Computed values

We ran PBEsol on SbRuO3 in Pm-3m, No. 221 and found that its volume of the conventional unit cell is 59.18 Å³ and its number of formula units Z is 1.
We ran revPBE on In2AlP2As in Cm and found that its conventional cell volume is 619.0 Å³ and its number of formula units Z is 4.